Calculated properties

When monoclinic Ca₄Al₂Si₂O₁₁ (space group C2, No. 5) (T = 600 K) is calculated with r2SCAN meta-GGA, the lattice thermal conductivity within one 100 nm grain (a) is 2.5 W/(m K), the lattice thermal conductivity within one 100 nm grain (b) is 2.2 W/(m K) and the lattice thermal conductivity within one 100 nm grain (c) is 2.3 W/(m K).
When TmPO4 (space group I41/amd) (at 300 K) is calculated with r2SCAN meta-GGA, the lattice thermal conductivity within one 100 nm grain (a) is 8.0 W/(m K), the lattice thermal conductivity within one 100 nm grain (b) is 8.0 W/(m K) and the lattice thermal conductivity within one 100 nm grain (c) is 9.9 W/(m K).